First-principles data

formula & space group & method & result \\
\hline
UBi & R-3m & r²SCAN+rVV10 & interband imaginary permittivity ε″ at 3 eV 12; interband imaginary permittivity ε″ at 5 eV 12 \\
Nb$_2$V$_3$Si & R$\bar{3}$m, rhombohedral & DFT (r2SCAN) & interband imaginary permittivity ε″ at 3 eV 19; interband imaginary permittivity ε″ at 5 eV 13 \\
Ti4Ni2O & Fd-3m & DFT (r2SCAN) & interband imaginary permittivity ε″ at 3 eV 20; interband imaginary permittivity ε″ at 5 eV 8.9 \\
Y$_6$Rh$_2$Te$_3$S & C2/m, monoclinic & r²SCAN+rVV10 & interband imaginary permittivity ε″ at 3 eV 10; interband imaginary permittivity ε″ at 5 eV 11 \\
Hf$_5$PdSn$_3$ & P6$_3$/mcm, hexagonal & DFT (r2SCAN) & interband imaginary permittivity ε″ at 0.5 eV 68; interband imaginary permittivity ε″ at 0.75 eV 34; interband imaginary permittivity ε″ at 1 eV 26; interband imaginary permittivity ε″ at 1.25 eV 28; interband imaginary permittivity ε″ at 1.5 eV 21; interband imaginary permittivity ε″ at 2 eV 19 \\
InTaSe2 & P-6m2 & DFT (r2SCAN) & interband imaginary permittivity ε″ at 0.5 eV 33; interband imaginary permittivity ε″ at 0.75 eV 24; interband imaginary permittivity ε″ at 1 eV 20; interband imaginary permittivity ε″ at 1.25 eV 13; interband imaginary permittivity ε″ at 1.5 eV 15; interband imaginary permittivity ε″ at 2 eV 7.2 \\
YAgGa$_6$ & P4/mmm, tetragonal & DFT (r2SCAN) & interband imaginary permittivity ε″ at 0.5 eV 138; interband imaginary permittivity ε″ at 0.75 eV 89; interband imaginary permittivity ε″ at 1 eV 44; interband imaginary permittivity ε″ at 1.25 eV 38; interband imaginary permittivity ε″ at 1.5 eV 28; interband imaginary permittivity ε″ at 2 eV 28 \\
Ba$_2$Pt$_4$Bi$_3$Sb & P$\bar{4}$m2, tetragonal & r²SCAN+rVV10 & interband imaginary permittivity ε″ at 0.5 eV 56; interband imaginary permittivity ε″ at 0.75 eV 30; interband imaginary permittivity ε″ at 1 eV 22; interband imaginary permittivity ε″ at 1.25 eV 23; interband imaginary permittivity ε″ at 1.5 eV 17; interband imaginary permittivity ε″ at 2 eV 13 \\
PtSnGe & F$\bar{4}$3m, cubic & DFT (r2SCAN) & interband imaginary permittivity ε″ at 3 eV 13; interband imaginary permittivity ε″ at 5 eV 7.5 \\
Sc$_2$WAl$_3$ & P6$_3$/mmc, hexagonal & DFT (r2SCAN) & interband imaginary permittivity ε″ at 3 eV 14; interband imaginary permittivity ε″ at 5 eV 8.8 \\
Mg$_2$PtZn & Pmmn, orthorhombic & DFT (r2SCAN) & interband imaginary permittivity ε″ at 3 eV 5.5; interband imaginary permittivity ε″ at 5 eV 4.3 \\
Ba$_3$Pd$_3$Ge & Cmcm, orthorhombic & DFT (r2SCAN) & interband imaginary permittivity ε″ at 0.5 eV 74; interband imaginary permittivity ε″ at 0.75 eV 41; interband imaginary permittivity ε″ at 1 eV 26; interband imaginary permittivity ε″ at 1.25 eV 19; interband imaginary permittivity ε″ at 1.5 eV 16; interband imaginary permittivity ε″ at 2 eV 11 \\
NiSbTe & Pmn2$_1$, orthorhombic & DFT (r2SCAN) & interband imaginary permittivity ε″ at 0.5 eV 58; interband imaginary permittivity ε″ at 0.75 eV 24; interband imaginary permittivity ε″ at 1 eV 21; interband imaginary permittivity ε″ at 1.25 eV 22; interband imaginary permittivity ε″ at 1.5 eV 26; interband imaginary permittivity ε″ at 2 eV 25 \\
Ni$_5$As & Cmmm, orthorhombic & DFT (r2SCAN) & interband imaginary permittivity ε″ at 0.5 eV 82; interband imaginary permittivity ε″ at 0.75 eV 79; interband imaginary permittivity ε″ at 1 eV 53; interband imaginary permittivity ε″ at 1.25 eV 42; interband imaginary permittivity ε″ at 1.5 eV 32; interband imaginary permittivity ε″ at 2 eV 23 \\
Ru2FeSi & P4/mmm & DFT (r2SCAN) & interband imaginary permittivity ε″ at 3 eV 20; interband imaginary permittivity ε″ at 5 eV 8.7 \\
ZrPdZn$_2$ & P2$_1$/m, monoclinic & DFT (r2SCAN) & interband imaginary permittivity ε″ at 0.5 eV 78; interband imaginary permittivity ε″ at 0.75 eV 47; interband imaginary permittivity ε″ at 1 eV 38; interband imaginary permittivity ε″ at 1.25 eV 29; interband imaginary permittivity ε″ at 1.5 eV 23; interband imaginary permittivity ε″ at 2 eV 20 \\